formula	space group	case	theory	remark	result
MgFe₂Rh₄Al	P4/mmm	-	DFT (r2SCAN)	-	field gradient Vzz (Mg) 0.05 ×10²¹ V/m²; field gradient's asymmetry (Mg) 0.00; quadrupole coupling size (Mg) 0.231 MHz; highest NQR line (Mg) 0.069 MHz; field gradient Vzz (Rh) -0.57 ×10²¹ V/m²; field gradient's asymmetry (Rh) 0.68
ZrNiGeAs	P4/nmm	-	DFT (r2SCAN)	-	computed band gap 0.00 eV
FrNaHgSe2	Cmme	-	r2SCAN+rVV10 shifted to the HSE06 gap	-	refractive index at 589 nm (along a) 2.15; refractive index at 589 nm (along b) 2.43; refractive index at 589 nm (along c) 2.38
KNa₄GeAs₃	Pnma	-	r2SCAN+rVV10	-	energy above hull 0.0 meV/atom; cohesive energy 2.61 eV/atom; density 3.07 g/cm³
YSnF₇	P2₁	-	r2SCAN+rVV10, averaged at 300 K	-	mean hole mass 11.02 mₑ
PrOs₂Si₂	I4/mmm	-	DFT (r2SCAN)	-	field gradient Vzz (Si) 2.75 ×10²¹ V/m²; field gradient's asymmetry (Si) 0.00
HfZr₅N₃	Cmmm	-	DFT (r2SCAN)	-	mean Bader charge (Hf) 0.84 e; mean Bader charge (Zr) 1.03 e; mean Bader charge (N) -2.00 e
Sc₇C₂Bi₃	Cmmm	-	DFT (r2SCAN)	-	energy of formation -0.76 eV/atom
K₂CdO₂	Pbcn	Li dopant on a Cd site, under the most favorable growth conditions for the defect	r2SCAN with HSE06 band edges	-	formation energy with Fermi level at valence band top (charge -1) 2.26 eV
K6Na3GaSb4	P63/mmc	interstitial H	r2SCAN+rVV10 with HSE06 band edges	-	emission width at 300 K (electron capture at charge 0) 0.29 eV
Ta₂VN₃	R32	-	DFT (r2SCAN)	-	density 12.47 g/cm³; mean distance to the nearest neighbour 2.166 Å; lattice constant a 4.992 Å; lattice constant c 8.415 Å; mean distance from Ta to its 6 nearest neighbours 2.175 Å; mean distance from V to its 6 nearest neighbours 2.179 Å
PdPt₂B	Imma	-	DFT (r2SCAN)	-	resistivity times mean free path along worst axis 13.8 ×10⁻¹⁶ Ω m²
NaCu2O2	Pnma	(001) surface	r2SCAN+rVV10	-	surface energy 0.46 J/m2
Cu2O	Pn-3m	Cl on O's site next to Mg on Cu's site	hybrid DFT (HSE06)	Cl_O–Mg_Cu can rearrange into a lower defect; the host may rearrange around Cl_O(-1)	binding energy (positive if they attract) (Cl_O(-1) + Mg_Cu(0) → Cl_O–Mg_Cu(-1)) 0.72 eV
ScMnCl₅	C2/c	up-up-down-down antiferromagnetic order	DFT (PBEsol)	-	mean distance to the nearest neighbour 2.364 Å
ScCo₄Au	F4̄3m	-	DFT (r2SCAN)	-	net moment 1.06 μB/atom
Sc₃PdSi₂	Pnma	-	DFT (r2SCAN)	-	states at the Fermi level 0.48 per eV per atom
Ca₂MnRh₃	R3̄m	-	DFT (r2SCAN)	-	elastic constant (C11) 191 GPa; elastic constant (C12) 82.8 GPa; elastic constant (C13) 63.7 GPa; elastic constant (C33) 183 GPa; elastic constant (C44) 32.8 GPa; elastic constant (C14) 5.8 GPa
ordered Ga₀.₂₅Al₀.₇₅P₀.₅As₀.₅	Pmm2	P = 3 GPa	GFN1-xTB (tight binding)	-	volume 21.0 Å³/atom
ZnCO₃	Pnma	-	DFT (r2SCAN)	-	elastic constant (C44) 62.1 GPa; elastic constant (C55) 47.0 GPa; elastic constant (C66) 39.3 GPa
RbCmW₂O₈	C2/c	-	DFT (r2SCAN)	-	volume 13.9 Å³/atom
Sr2N2S	P42/mmc	-	DFT (r2SCAN)	-	bulk modulus 62 GPa
ordered RhGe₀.₂₅Si₀.₇₅	Pm	-	DFT (r2SCAN)	-	resistivity times mean free path along worst axis 90.3 ×10⁻¹⁶ Ω m²
CaZn3O4	Cm	Li on Zn's site, site 2a at 0.24 0 0.89	hybrid DFT (HSE06)	further charges may be stable	transition level above valence band (+1/-1) 0.73 eV; transition level below conduction band (+1/-1) 2.29 eV